DFT results

crystal  symmetry  method  remark  result
TiH  P$\bar{3}$m1  DFT-r2SCAN  -  conventional cell volume (Z = 3) 58.20 Å³
Ag4CdN2  R-3m  DFT-PBEsol  -  conventional cell volume (hexagonal axes, Z = 3) 342.3 Å³; volume per atom 16.30 Å³
Th$_{2}$Al  I4/mcm  SevenNet-l3i5 (machine-learned potential)  -  conventional cell volume (Z = 4) 338.2 Å³; volume per atom 28.18 Å³
Ca$_{2}$MgAg$_{4}$Ga$_{3}$  P$\bar{4}$m2  PET-MAD-S 1.6 (machine-learned potential)  -  conventional cell volume 209.5 Å³; number of formula units Z 1
Cs$_{2}$LiNp$_{3}$O$_{12}$  R$\bar{3}$m  DFT-r2SCAN  -  conventional cell volume (hexagonal axes) 942.3 Å³; number of atoms in the cell 54; volume per atom 17.45 Å³
Sr$_{2}$Pd$_{2}$Mn$_{2}$SiGe$_{3}$  C2  HISS  doubtful  conventional cell volume 400.4 Å³; number of formula units Z 2
Ba3PbSn4O12  P4mm  DFT-r2SCAN  -  conventional cell volume 280.4 Å³; number of atoms in the cell 20; volume per atom 14.02 Å³
LaSc2In2N5  Imm2  PET-OMat-S (machine-learned potential)  -  conventional cell volume (20 atoms) 271.1 Å³
AgH$_{4}$GaO$_{4}$  P2/m  PBE+D3(BJ)  -  conventional cell volume 92.00 Å³; number of atoms in the cell 10
AgAuCdSiS$_{4}$  I$\bar{4}$  Hartree-Fock  -  conventional cell volume (Z = 2) 399.9 Å³; volume per atom 24.99 Å³
Zn$_{2}$Mg$_{2}$S$_{3}$Se  Pmm2  PET-OMat-S (machine-learned potential)  -  conventional cell volume (8 atoms) 180.0 Å³
InGaPAs  R3m  PET-OMat-S (machine-learned potential)  -  conventional cell volume (hexagonal axes, 12 atoms) 301.5 Å³